Ba2ZnSi2O7 in C2/c; r2SCAN meta-GGA; bulk modulus B: 85 GPa
Cu2ZnSiTeSe3 in Cm, No. 8; r2SCAN+rVV10; bulk modulus B: 70 GPa
Au4CuGa2 in Pbam, No. 55; DFT (PBEsol); bulk modulus B: 125 GPa
Cd4Zn7CoMo12O48 in C2, No. 5; r2SCAN+U; bulk modulus B: 14 GPa